crystal & symmetry & functional & result \\
\hline
BaCuMnTe3 & Cmcm, No. 63 & r2SCAN with spin–orbit coupling & orbital moments (spins along c, Cu) -0.004 μB; orbital moments (spins along c, Mn) 0.037 μB; orbital moments (spins along b, Cu) -0.008 μB \\
MnPdPtCu & F-43m, No. 216 & r2SCAN with spin–orbit coupling & orbital moments (spins along [110], Cu) 0.003 μB \\
MgVRh2 & Fm-3m, No. 225 & r2SCAN with spin–orbit coupling & orbital moments (spins along c, V) -0.013 μB \\
VMoCr2 & Fm-3m, No. 225 & r2SCAN with spin–orbit coupling & orbital moments (spins along a, V) -0.022 μB; orbital moments (spins along a, Mo) -0.012 μB; orbital moments (spins along a, Cr) -0.009 μB \\
MnNiPd14 & P4/mmm, No. 123 & r2SCAN with spin–orbit coupling & orbital moments (spins along c, Ni) 0.102 μB; orbital moments (spins along a, Ni) 0.093 μB \\
La6PtO12 & R-3, No. 148 & r2SCAN with spin–orbit coupling & orbital moments (spins along [0.80 1 0.11], Pt) 0.221 μB; orbital moments (spins along [0.53 −0.43 1], Pt) 0.164 μB \\
Cr2TiO4 & I41/amd, No. 141 & r2SCAN with spin–orbit coupling & orbital moments (spins along c, Cr) -0.029 μB \\
CrZrTiO6 & P42nm, No. 102 & r2SCAN with spin–orbit coupling & orbital moments (spins along c, Cr) -0.035 μB; orbital moments (spins along a, Cr) -0.033 μB \\